With GGA-PBEsol, we obtain for Ba2HfO6Zr in P4/mmm, No. 123 an electron band mass of 0.49 m_0.
Calculations on N2SU2 in P-3m1, No. 164 with r²SCAN yield a 3p orbital population per S atom (occupied states) of 4.4 and a sulfur 3p band centre (filled states only, Fermi level at zero) of -3.95 eV.
Calculations on Br4CaSr in P2/m, No. 10 with r2SCAN+rVV10 yield a first-neighbor distance r(Ca–Br) of 2.90 Å and a first-neighbor distance r(Sr–Br) of 3.03 Å.
With r²SCAN, we obtain for NiRuTi2 in P4/mmm, No. 123 an unscreened free-electron (Drude) plasma energy of 3.28 eV, a smallest principal value of unscreened ħω_p of 2.99 eV, a lowest plasmon excitation energy of 14.55 eV, a solar absorptance of an opaque sample of 45 %, a luminous transmittance of a 10 nm thick film of 21 % and a hyperbolic bandwidth of 0.00 eV.
With PET-MAD-S 1.6 (machine-learned potential), we obtain for nickel monogermanide in P4/nmm, No. 129 (biaxially strained by -1.5% in the (110) plane) a frequency of the lowest Γ-point optical mode (negative values denote imaginary frequencies) of 106.2 cm^-1.
Calculations on Cu2O3Zn2 in R-3m, No. 166 with r²SCAN yield a total magnetic moment per atom of 0.00 μB/atom.
With r²SCAN, we obtain for BaN3W in P2, No. 3 a formation energy of -0.74 eV atom⁻¹.
Calculations on Hf2Ni3CuIn2 in P3m1 with r²SCAN yield an incompressibility of 150 GPa.